GW (G₀W₀@PBEsol) run on LaInS2 (R-3m), +3% biaxial strain in the (0001) plane finished: calculated band gap E_g = 2.19 eV
r²SCAN+rVV10 run on CsLiCu2I4 (I222) finished: hole effective mass along b = 1.3 mₑ, hole mass parallel to the c-axis = 1.7 mₑ, hole mass along the a-axis = 3.7 mₑ
r²SCAN+rVV10 run on Fr6IBr5 (C2/m) finished: distance between the nearest francium and bromine atoms = 3.62 Å, distance between the nearest francium and iodine atoms = 3.83 Å
MACE-MPA-0 (machine-learned potential) run on RbBeP (P63/mmc) finished: minimum optical phonon frequency ω_min at the Γ point (imaginary modes negative) = 53.53 cm^-1
r²SCAN run on CaAuZn2Ga (Imm2) finished: G = 20.8 GPa, elastic modulus = 57.0 GPa, Poisson ratio = 0.37, mass per unit volume = 7.49 g/cm3, bulk modulus B = 71.3 GPa, universal anisotropy factor A_U = 0.48
r²SCAN+rVV10 run on orthorhombic V2O5 (Pmmn) finished: hole mass parallel to the c-axis = 1.1 mₑ, hole mass along the a-axis = 4.7 mₑ, hole effective mass along b = 13 mₑ
r²SCAN+rVV10 run on AgBSe2 (P-1) finished: E(VB) − E(VB−1) = 0.53 eV
r²SCAN+rVV10 run on Co2GeTe5 (P21/c) finished: formation energy = 0.03 eV per atom
r²SCAN+rVV10 run on Rb2KSbCl6 (P21/c) finished: distance between the nearest antimony and chlorine atoms = 2.65 Å, distance between the nearest potassium and chlorine atoms = 3.00 Å, distance between the nearest rubidium and chlorine atoms = 3.25 Å
PBEsol+D3 run on ordered BeS0.5Te0.5 (I-42d) finished: hole effective mass (harmonic mean over directions) = 0.549 mₑ
Stillinger-Weber (force field) run on Hg3S2Te (P63mc) finished: elastic stiffness constant C44 = 17.67 GPa, Poisson's ratio from the Hill-averaged bulk and shear moduli = 0.357, longitudinal sound speed in the polycrystalline material = 3.154 km/s, shear sound speed (polycrystalline) = 1.486 km/s, Debye temperature Θ_D from the average sound velocity = 164.8 K
HSE06 run on C11H12O4 (P-1) finished: calculated E_g (direct) = 4.30 eV, calculated band gap in the presence of spin-orbit coupling = 4.24 eV
r²SCAN run on LaRh3P (I4mm) finished: worst-axis resistivity scaling figure of merit ρ_0 × λ = 20.6 ×10⁻¹⁶ Ω m²
r²SCAN+DMFT at 600 K with a fixed double counting, paramagnetic run on Mn2Fe3Ga3 (Pmmm) finished: gap in the paramagnetic DMFT spectral function = 0.0 eV, largest single-axis instantaneous local moment from dynamical mean-field theory = 3.06 μ_B, largest long-lived local moment along one axis in paramagnetic DMFT = 2.63 μ_B
PBEsol run on HfTa2Nb2, thin film exposing the (0001) face, approximately 10 Å thick, indexed in the ordered unit cell, with Ti on the outermost Ta sites finished: mean nearest-neighbour distance = 2.651 Å, distance between the outermost atomic planes = 7.963 Å, substituent–host nearest-neighbor distance in the film = 2.605 Å
r²SCAN run on Sc3GaS (Pnma) finished: Fermi-level DOS projected onto Sc 3d orbitals (per eV per Sc atom) = 0.69, Fermi-level DOS projected onto Ga 4s orbitals (per eV per Ga atom) = 0.007, Fermi-level DOS projected onto Ga 4p orbitals (per eV per Ga atom) = 0.18, Fermi-level DOS projected onto S 3p orbitals (per eV per S atom) = 0.026
r²SCAN+rVV10 run on CsBiSeS (R3m) finished: E(VB) − E(VB−1) = 0.47 eV
vdW-DF3-opt2 run on antifluorite Na2S (Fm-3m) finished: rigidity modulus μ of the isotropic aggregate = 18.8 GPa, tensile modulus (isotropic) = 46.8 GPa, isotropic Poisson's ratio = 0.242, elastic stiffness constant C11 = 56.2 GPa, elastic stiffness constant C12 = 17.2 GPa, elastic stiffness constant C13 = 17.2 GPa; vs lab value: C11 = 81.4 GPa (antifluorite), C12 = 33.4 GPa (antifluorite)
r²SCAN with HSE06 band edges run on paracelsian-type SrGa2Si2O8, Sr vacancy, growth conditions giving the lowest defect formation energy (remark: further charges may be stable) finished: ΔH_f (E_F = E_VBM + E_g/2) = 2.72 eV
r²SCAN run on LaScPd (P4/nmm) finished: mean Bader effective charge Q_B of La = 0.99 e, mean Bader effective charge Q_B of Sc = 1.42 e, mean Bader effective charge Q_B of Pd = -2.41 e
r²SCAN run on Y4Rh3Ag (P4/mmm) finished: Fermi-level DOS projected onto Y 4d orbitals (per eV per Y atom) = 0.49, Fermi-level DOS projected onto Rh 4d orbitals (per eV per Rh atom) = 0.41, Fermi-level DOS projected onto Ag 4d orbitals (per eV per Ag atom) = 0.055
r²SCAN and r²SCAN+rVV10 run on ordered Mg0.5Zn0.5Se (P-4m2) (remark: signs depend on the cell's orientation) finished: electro-optical coefficient r13 = 1.38 pm/V, electro-optical coefficient r51 = 1.14 pm/V
PBEsol run on Zr3TaSn2 (P-3m1) finished: elastic stiffness constant C33 = 225.6 GPa, elastic stiffness constant C44 = 33.12 GPa, Poisson's ratio from the Hill-averaged bulk and shear moduli = 0.361, longitudinal sound speed in the polycrystalline material = 4.437 km/s, shear sound speed (polycrystalline) = 2.070 km/s, Debye temperature Θ_D from the average sound velocity = 252.8 K
r²SCAN+rVV10 run on Cs2PaSe3 (Cmcm) finished: E above hull = 73 meV atom⁻¹, crystal binding energy relative to isolated atoms = 4.30 eV per atom, mass per unit volume = 4.97 g/cm3, formation enthalpy with spin-orbit coupling = -1.552 eV per atom
r²SCAN run on Sc5Cu2Bi (I4/mcm) finished: worst-axis resistivity scaling figure of merit ρ_0 × λ = 31.3 ×10⁻¹⁶ Ω m²
r²SCAN run on BaSrCuGe3 (Fmmm) finished: CIELAB lightness L* = 72, a* coordinate in CIELAB color space = -2, b* (CIELAB color) = 4, C* = 4
PBEsol run on Ba2Cu3O5 (Cmmm) finished: mean atomic volume = 14.7 Å^3/atom
r²SCAN+rVV10 run on CrPTeS3 (C2/m) finished: zz component of the Te electric-field-gradient tensor in its principal axis system = 59.7 ×10²¹ V/m², quadrupole asymmetry parameter for tellurium = 0.19
r²SCAN+rVV10 run on Sr2Si2Se5 (P21/c) finished: E above hull = 0.0 meV atom⁻¹, crystal binding energy relative to isolated atoms = 4.36 eV per atom, mass per unit volume = 4.49 g/cm3
r²SCAN run on Ca4Ti3O10 (Pbca), at 300 K finished: κ_L ∥ a (within one 100 nm grain) = 2.6 W/m-K, lattice contribution to the thermal conductivity along b within one grain of size 100 nm = 2.6 W/m-K, intragrain lattice thermal conductivity along c for a grain size of 100 nm = 2.1 W/m-K
r²SCAN+rVV10 run on PtIrS4 (C2/m) finished: Fermi-level DOS projected onto Pt 5d orbitals (per eV per Pt atom) = 0.12, Fermi-level DOS projected onto Ir 5d orbitals (per eV per Ir atom) = 0.62, Fermi-level DOS projected onto S 3p orbitals (per eV per S atom) = 0.31
r²SCAN run on Cu2CaSiSSe3 (Cm) finished: bulk modulus K = 59 GPa